Simulation summary

r2SCAN predicts that Sc2Se3 (space group Immm) (-0.5% uniaxial strain along [010]) has a longest distance from Sc to its first shell of neighbours of 2.709 Å and a mean transverse strain of 0.118 %. r2SCAN gives NbCoGa (space group P-62m) a states at the Fermi level of 0.058 per eV per atom. r2SCAN predicts that Zr2InC MAX phase has a plasma energy in r2SCAN of 3.84 eV, a resistivity at 300 K of a square wire 8 nm wide in r2SCAN of 21.4 μΩ cm, a phonon-limited resistivity at 77 K by Ziman's formula in r2SCAN of 2.02 μΩ cm, a Drude lifetime of the electrons at 300 K in r2SCAN of 21.8 fs, a rise of the phonon-limited resistivity with temperature at 300 K in r2SCAN of 0.393 % per K and a ratio of the highest to the lowest resistivity by direction in r2SCAN of 5.70. strained cells' levels (r2SCAN, without spin-orbit coupling) predicts that Sb2TeS2 (space group R-3m) has a holes' deformation potential of 4.0 eV.